Simulation summary

Formula	Symmetry	Functional	Result
Y4Ni10Ga21	C2/m, monoclinic	r²SCAN	states at the Fermi level per eV per atom of its element (Y 4d) 0.38; states at the Fermi level per eV per atom of its element (Ni 3d) 0.32; states at the Fermi level per eV per atom of its element (Ga 4s) 0.038; states at the Fermi level per eV per atom of its element (Ga 4p) 0.18
LaCu2Sn2	C2/m	r²SCAN	states at the Fermi level per eV per atom of its element (La 5d) 0.45; states at the Fermi level per eV per atom of its element (La 4f) 0.079; states at the Fermi level per eV per atom of its element (Cu 3d) 0.073; states at the Fermi level per eV per atom of its element (Sn 5s) 0.028; states at the Fermi level per eV per atom of its element (Sn 5p) 0.27
BaAu6Al2Sn2	P-1, triclinic	r²SCAN	states at the Fermi level per eV per atom of its element (Ba 5d) 0.42; states at the Fermi level per eV per atom of its element (Au 5d) 0.068; states at the Fermi level per eV per atom of its element (Al 3p) 0.42; states at the Fermi level per eV per atom of its element (Sn 5s) 0.063; states at the Fermi level per eV per atom of its element (Sn 5p) 0.44
Sr2Pd12Si7	P-6, hexagonal	r²SCAN	states at the Fermi level per eV per atom of its element (Sr 4d) 0.61; states at the Fermi level per eV per atom of its element (Pd 4d) 0.28; states at the Fermi level per eV per atom of its element (Si 3p) 0.50
BaMgAg	P-62m, hexagonal	r²SCAN	states at the Fermi level per eV per atom of its element (Ba 5d) 1.35; states at the Fermi level per eV per atom of its element (Ag 4d) 0.033
Nb2P5	Pnma, orthorhombic	r²SCAN	states at the Fermi level per eV per atom of its element (Nb 4d) 0.88; states at the Fermi level per eV per atom of its element (P 3p) 0.18
RbMnUSe3	Cmcm	r²SCAN+rVV10	states at the Fermi level per eV per atom of its element (Mn 3d) 0.24; states at the Fermi level per eV per atom of its element (U 6d) 0.29; states at the Fermi level per eV per atom of its element (U 5f) 0.52; states at the Fermi level per eV per atom of its element (Se 4p) 0.035
BaPd2SnSb	P21/m, monoclinic	r²SCAN	states at the Fermi level per eV per atom of its element (Ba 5d) 0.50; states at the Fermi level per eV per atom of its element (Pd 4d) 0.32; states at the Fermi level per eV per atom of its element (Sn 5s) 0.073; states at the Fermi level per eV per atom of its element (Sn 5p) 0.47; states at the Fermi level per eV per atom of its element (Sb 5s) 0.031; states at the Fermi level per eV per atom of its element (Sb 5p) 0.67
Zr6RhZn5	Immm	r²SCAN	states at the Fermi level per eV per atom of its element (Zr 4d) 0.82; states at the Fermi level per eV per atom of its element (Rh 4d) 1.23; states at the Fermi level per eV per atom of its element (Zn 3d) 0.010
Ba4AuGa	C2/c, monoclinic	r²SCAN	states at the Fermi level per eV per atom of its element (Ba 5d) 0.74; states at the Fermi level per eV per atom of its element (Au 5d) 0.027; states at the Fermi level per eV per atom of its element (Ga 4s) 0.020; states at the Fermi level per eV per atom of its element (Ga 4p) 0.98
ordered Sr0.5Ca0.5GaSi	P63/mmc, hexagonal	r²SCAN	states at the Fermi level per eV per atom of its element (Sr 4d) 0.53; states at the Fermi level per eV per atom of its element (Ca 3d) 0.46; states at the Fermi level per eV per atom of its element (Ga 4s) 0.028; states at the Fermi level per eV per atom of its element (Ga 4p) 0.24; states at the Fermi level per eV per atom of its element (Si 3p) 0.18
Ca7Pd2Ag2	Imm2, orthorhombic	r²SCAN	states at the Fermi level per eV per atom of its element (Ca 3d) 0.38; states at the Fermi level per eV per atom of its element (Pd 4d) 0.068; states at the Fermi level per eV per atom of its element (Ag 4d) 0.021